RbNiWCl6 (Pmc2_1) was studied in r2SCAN+U+rVV10, where its crystallographic density Dx equals 3.62 g/cm³.
Li11Ir7Pt4Ga22 (I4/mmm) was studied in r2SCAN meta-GGA, where its crystallographic density Dx equals 10.17 g/cm³, its energy above the lowest-energy combination of other phases equals 9 meV atom⁻¹, its crystal binding energy relative to isolated atoms equals 4.04 eV atom⁻¹ and its DOS at the Fermi level equals 0.32 per eV per atom.
Na2MgTiS4 (I-4) was studied in r2SCAN+rVV10, where its crystallographic density Dx equals 2.08 g/cm³, its energy above the lowest-energy combination of other phases equals 93 meV atom⁻¹ and its crystal binding energy relative to isolated atoms equals 4.13 eV atom⁻¹.
Within rev-vdW-DF2, NaBiS2 (C2/c) is found to have a crystallographic density Dx of 5.21 g/cm³ and an energy above the lowest-energy combination of other phases of 25 meV atom⁻¹.
Within r2SCAN meta-GGA, Na3Fe4As2P2 (I4/mmm) is found to have a crystallographic density Dx of 4.23 g/cm³, a crystal binding energy relative to isolated atoms of 3.51 eV atom⁻¹ and a DOS at the Fermi level of 0.52 per eV per atom.
Within r2SCAN+rVV10, beryllium fluoride (BeF2) (Cc) is found to have a crystallographic density Dx of 1.65 g/cm³, an energy above the lowest-energy combination of other phases of 30 meV atom⁻¹ and a crystal binding energy relative to isolated atoms of 5.38 eV atom⁻¹. Measurements on BeF2 (amorphous) find a density of 1.98 g/cm³. Measurements on BeF2 (cristobalite) find a cohesive energy of 4.94 eV per atom.
cesium zirconium iodide (Cs2ZrI6) (Fm-3m) was studied in GGA-PBE, where its crystallographic density Dx equals 4.28 g/cm³, its energy above the lowest-energy combination of other phases equals -59 meV atom⁻¹ and its crystal binding energy relative to isolated atoms equals 3.00 eV atom⁻¹.
Within r2SCAN meta-GGA, Mg2PbP2 (P6_3/mmc) is found to have a crystallographic density Dx of 4.61 g/cm³, an energy above the lowest-energy combination of other phases of 80 meV atom⁻¹ and a crystal binding energy relative to isolated atoms of 3.10 eV atom⁻¹.
Li7Au2As3 (P-3m1) (no spin) was studied in r2SCAN meta-GGA, where its crystallographic density Dx equals 5.82 g/cm³, its crystal binding energy relative to isolated atoms equals 2.82 eV atom⁻¹ and its DOS at the Fermi level equals 0.021 per eV per atom.
Within r2SCAN meta-GGA, Ti3Ge (I-4) is found to have a crystallographic density Dx of 5.36 g/cm³, an energy above the lowest-energy combination of other phases of 16 meV atom⁻¹, a crystal binding energy relative to isolated atoms of 4.97 eV atom⁻¹ and a DOS at the Fermi level of 0.82 per eV per atom.
Within r2SCAN meta-GGA, Cu6ZnSn (P-6m2) is found to have a crystallographic density Dx of 9.05 g/cm³, an energy above the lowest-energy combination of other phases of 38 meV atom⁻¹, a crystal binding energy relative to isolated atoms of 3.50 eV atom⁻¹ and a DOS at the Fermi level of 0.33 per eV per atom.
Zn4FeScO7 (R3m) was studied in r2SCAN+U, where its crystallographic density Dx equals 5.20 g/cm³ and its energy above the lowest-energy combination of other phases equals 20 meV atom⁻¹.
ScTi2VZn2 (P4/mmm) was studied in GGA-PBE, where its crystallographic density Dx equals 5.38 g/cm³, its energy above the lowest-energy combination of other phases equals 33 meV atom⁻¹, its crystal binding energy relative to isolated atoms equals 3.89 eV atom⁻¹ and its DOS at the Fermi level equals 1.34 per eV per atom.
Within r2SCAN meta-GGA, ThFe2Si2 (I4/mmm) is found to have a crystallographic density Dx of 8.08 g/cm³, an energy above the lowest-energy combination of other phases of -41 meV atom⁻¹, a crystal binding energy relative to isolated atoms of 5.46 eV atom⁻¹ and a DOS at the Fermi level of 0.48 per eV per atom.
SrZnGe (P6_3/mmc) was studied in r2SCAN meta-GGA, where its crystallographic density Dx equals 5.11 g/cm³, its energy above the lowest-energy combination of other phases equals -97 meV atom⁻¹, its crystal binding energy relative to isolated atoms equals 3.01 eV atom⁻¹ and its DOS at the Fermi level equals 0.14 per eV per atom.
Mo3O3Cl11 (P1) was studied in r2SCAN+U+rVV10, where its crystallographic density Dx equals 2.94 g/cm³ and its energy above the lowest-energy combination of other phases equals 59 meV atom⁻¹.